NbHfCSi [#31]; PBEsol; mass density 8.776 g/cm3; average nearest-neighbor distance 2.292 Å; unit cell dimension a 3.090 Å; length of lattice vector b 6.983 Å; unit cell dimension c 5.463 Å; mean bond length between the Nb site and its 6 nearest neighbours 2.447 Å
non-crystalline Al₂O₃-Nb₂O₅ (molar ratio 79:21); r2SCAN+rVV10 (remark: a learned potential made the glass); ρ 3.75 g/cm3